First-principles data

Cs2PdSe8 (space group I41/acd) by r2SCAN+rVV10 => density of states effective mass for electrons 1.6 mₑ, CB effective density of states at 300 K 5.3e+19 per cm³, energy separation to the next conduction band 0.00 eV, hole effective mass mh* 1.9 mₑ, valence band DOS mass 3.4 mₑ, NV (300 K) 1.6e+20 per cm³
MgMn2(BO3)2 (space group R-3) by r2SCAN+U => density of states effective mass for electrons 0.50 mₑ, CB effective density of states at 300 K 9e+18 per cm³, energy difference from the first conduction band to the next with the same spin 0.92 eV, hole effective mass mh* 4.3 mₑ, valence band DOS mass 11 mₑ, NV (300 K) 9e+20 per cm³
trigonal Np2H2I3Cl (space group No. 156) by r2SCAN+rVV10 => density of states effective mass for electrons 1.2 mₑ, CB effective density of states at 300 K 3.2e+19 per cm³, energy difference from the first conduction band to the next with the same spin 0.23 eV, energy separation to the opposite-spin conduction band minimum 0.66 eV, hole effective mass mh* 11 mₑ, valence band DOS mass 7.7 mₑ
monoclinic KLaSiSe4 (space group No. 4) by r2SCAN+rVV10 => density of states effective mass for electrons 2.2 mₑ, CB effective density of states at 300 K 8.3e+19 per cm³, energy separation to the next conduction band 0.30 eV, hole effective mass mh* 0.70 mₑ, valence band DOS mass 2.0 mₑ, NV (300 K) 7e+19 per cm³
monoclinic NaIrCl6 (space group No. 15) by r2SCAN+rVV10 => density of states effective mass for electrons 5.2 mₑ, CB effective density of states at 300 K 3e+20 per cm³, energy difference from the first conduction band to the next with the same spin 0.00 eV, hole effective mass mh* 3.4 mₑ, valence band DOS mass 4.5 mₑ, NV (300 K) 2.4e+20 per cm³
rhombohedral SrLa2SnO6 (space group No. 146) by r2SCAN => density of states effective mass for electrons 0.58 mₑ, CB effective density of states at 300 K 1.1e+19 per cm³, energy separation to the next conduction band 0.92 eV, hole effective mass mh* 2.8 mₑ, valence band DOS mass 6.1 mₑ, NV (300 K) 3.8e+20 per cm³
Ga2O3 (space group Cmc21) by r2SCAN => density of states effective mass for electrons 0.35 mₑ, CB effective density of states at 300 K 5.2e+18 per cm³, energy separation to the next conduction band 4.07 eV, hole effective mass mh* 8.0 mₑ, valence band DOS mass 8.1 mₑ, NV (300 K) 5.7e+20 per cm³
tetragonal LiTb2CuO2Se2 (space group No. 115) by r2SCAN => density of states effective mass for electrons 0.61 mₑ, CB effective density of states at 300 K 1.2e+19 per cm³, energy separation to the next conduction band 0.05 eV, hole effective mass mh* 1.0 mₑ, valence band DOS mass 2.9 mₑ, NV (300 K) 1.2e+20 per cm³
Ca3Dy2UN6 (space group C2/m) by r2SCAN => density of states effective mass for electrons 6.1 mₑ, CB effective density of states at 300 K 3.8e+20 per cm³, energy separation to the next conduction band 0.30 eV
rhombohedral Rb3La3US8 (space group No. 166) by r2SCAN+rVV10 => density of states effective mass for electrons 2.7 mₑ, CB effective density of states at 300 K 1.1e+20 per cm³, energy difference from the first conduction band to the next with the same spin 0.21 eV, energy separation to the opposite-spin conduction band minimum 0.75 eV, hole effective mass mh* 3.3 mₑ, valence band DOS mass 2.2 mₑ
Y3IrO7 (space group Cmcm) by r2SCAN => density of states effective mass for electrons 6.7 mₑ, CB effective density of states at 300 K 4.3e+20 per cm³, energy difference from the first conduction band to the next with the same spin 0.00 eV, hole effective mass mh* 3.8 mₑ, valence band DOS mass 7.8 mₑ, NV (300 K) 5.5e+20 per cm³
monoclinic Li6Y(BO3)3 (space group No. 14) by r2SCAN => density of states effective mass for electrons 0.72 mₑ, CB effective density of states at 300 K 1.5e+19 per cm³, energy separation to the next conduction band 0.11 eV, hole effective mass mh* 2.3 mₑ, valence band DOS mass 2.5 mₑ, NV (300 K) 1e+20 per cm³
monoclinic MnOF (space group No. 12) by r2SCAN+U => density of states effective mass for electrons 4.0 mₑ, CB effective density of states at 300 K 2e+20 per cm³, energy difference from the first conduction band to the next with the same spin 0.97 eV, hole effective mass mh* 2.3 mₑ, valence band DOS mass 2.4 mₑ, NV (300 K) 9.6e+19 per cm³
monoclinic K3Tb2BiTe6 (space group No. 12) by r2SCAN+rVV10 => density of states effective mass for electrons 1.7 mₑ, CB effective density of states at 300 K 5.5e+19 per cm³, energy separation to the next conduction band 0.10 eV, hole effective mass mh* 1.8 mₑ, valence band DOS mass 3.5 mₑ, NV (300 K) 1.6e+20 per cm³
rhombohedral CuAuF6 (space group No. 148) by r2SCAN => density of states effective mass for electrons 3.7 mₑ, CB effective density of states at 300 K 1.8e+20 per cm³, energy difference from the first conduction band to the next with the same spin 0.57 eV, energy separation to the opposite-spin conduction band minimum 0.56 eV, hole effective mass mh* 0.60 mₑ, valence band DOS mass 1.7 mₑ
monoclinic Cs3PrAc2Se6 (space group No. 12) by r2SCAN+rVV10 => density of states effective mass for electrons 1.2 mₑ, CB effective density of states at 300 K 3.3e+19 per cm³, energy separation to the next conduction band 0.32 eV, hole effective mass mh* 1.3 mₑ, valence band DOS mass 2.3 mₑ, NV (300 K) 8.9e+19 per cm³